Computed values

- As2Te2S (space group P-1): r²SCAN+rVV10 As–S nearest-neighbor distance 2.25 angstrom, As–Te nearest-neighbor distance 2.63 angstrom
- CsI4 (space group P2_1/c): r²SCAN+rVV10 distance between nearest iodine atoms 2.81 angstrom, Cs–I nearest-neighbor distance 3.81 angstrom
- YMnInS3 (space group Pnma): r²SCAN+rVV10 Mn–S nearest-neighbor distance 2.36 angstrom, Y–S nearest-neighbor distance 2.70 angstrom, In–S nearest-neighbor distance 2.92 angstrom
- MgMnIr2 (space group P4/mmm): r²SCAN Mn–Ir nearest-neighbor distance 2.60 angstrom, Mg–Ir nearest-neighbor distance 2.69 angstrom
- K2TlTiBr6 (space group P-1): r²SCAN+U+rVV10 Ti–Br nearest-neighbor distance 2.59 angstrom, Tl–Br nearest-neighbor distance 3.20 angstrom, K–Br nearest-neighbor distance 3.26 angstrom
- BaAu2As2 (space group C2/m): r²SCAN distance between nearest arsenic atoms 2.61 angstrom, Au–As nearest-neighbor distance 2.70 angstrom, Ba–Au nearest-neighbor distance 3.39 angstrom
- Li2Ca2Si2O7 (space group P6122): r²SCAN Si–O nearest-neighbor distance 1.62 angstrom, Li–O nearest-neighbor distance 1.87 angstrom, Ca–O nearest-neighbor distance 2.31 angstrom
- Ni14ZnSn (space group P4/mmm): r²SCAN distance between nearest nickel atoms 2.43 angstrom, Ni–Sn nearest-neighbor distance 2.51 angstrom, Ni–Zn nearest-neighbor distance 2.51 angstrom
- RbZnNpS3 (space group Cmcm): r²SCAN+rVV10 Zn–S nearest-neighbor distance 2.30 angstrom, Np–S nearest-neighbor distance 2.81 angstrom, Rb–S nearest-neighbor distance 3.35 angstrom
- Mg3Al (space group Imm2): r²SCAN Mg–Al nearest-neighbor distance 3.03 angstrom
- RbSr2LaBr8 (space group P2/m): r²SCAN+rVV10 La–Br nearest-neighbor distance 2.92 angstrom, Sr–Br nearest-neighbor distance 2.99 angstrom, Rb–Br nearest-neighbor distance 3.25 angstrom
- K5TaO5 (space group C2/c): r²SCAN Ta–O nearest-neighbor distance 1.92 angstrom, K–O nearest-neighbor distance 2.55 angstrom
- ScPSe3S (space group P-1): r²SCAN+rVV10 P–S nearest-neighbor distance 2.06 angstrom, P–Se nearest-neighbor distance 2.17 angstrom, Sc–Se nearest-neighbor distance 2.67 angstrom
- CuCo4GaSe8 (space group F-43m): r²SCAN Co–Se nearest-neighbor distance 2.36 angstrom, Cu–Se nearest-neighbor distance 2.41 angstrom, Ga–Se nearest-neighbor distance 2.42 angstrom
- V6O11F (space group C2): r²SCAN+U V–O nearest-neighbor distance 1.73 angstrom, V–F nearest-neighbor distance 2.10 angstrom
- Ni3OF5 (space group Pm): r²SCAN+U Ni–O nearest-neighbor distance 1.91 angstrom, Ni–F nearest-neighbor distance 1.98 angstrom
- VW2Mo (space group Immm): r²SCAN V–W nearest-neighbor distance 2.70 angstrom, W–Mo nearest-neighbor distance 2.70 angstrom
- MgNi (space group Pm-3m): r²SCAN Mg–Ni nearest-neighbor distance 2.61 angstrom
- NiMn2Ti3(PO4)6 (space group R3): r²SCAN+U P–O nearest-neighbor distance 1.48 angstrom, Ti–O nearest-neighbor distance 1.87 angstrom, Ni–O nearest-neighbor distance 1.98 angstrom, Mn–O nearest-neighbor distance 2.16 angstrom
- RbAcS2 (space group R-3m): r²SCAN+rVV10 Ac–S nearest-neighbor distance 3.01 angstrom, Rb–S nearest-neighbor distance 3.40 angstrom
- NaTlCd2Br6 (space group C2/c): r²SCAN+rVV10 Cd–Br nearest-neighbor distance 2.55 angstrom, Na–Br nearest-neighbor distance 2.87 angstrom, Tl–Br nearest-neighbor distance 3.18 angstrom
- HgCr5Se8 (space group C2/m): r²SCAN Cr–Se nearest-neighbor distance 2.46 angstrom, Hg–Se nearest-neighbor distance 3.49 angstrom
- Ti4MnPd15 (space group P4/mmm): r²SCAN Ti–Pd nearest-neighbor distance 2.66 angstrom, distance between nearest palladium atoms 2.74 angstrom, Mn–Pd nearest-neighbor distance 2.75 angstrom
- BaMg2Pd (space group Cmcm): r²SCAN Mg–Pd nearest-neighbor distance 2.78 angstrom, Ba–Pd nearest-neighbor distance 3.24 angstrom